| formula | symmetry | system | functional | cell volume per atom [Å³/atom] |
|---|---|---|---|---|
| rhombohedral Ca3Au5P4 | R-3m, rhombohedral | - | r²SCAN+rVV10 | 20.9 |
| tetragonal ordered Mg0.5Hg0.5S | P-4m2, tetragonal | -1% strain applied along the [001] axis | PBE+D3(BJ) | 24.3 |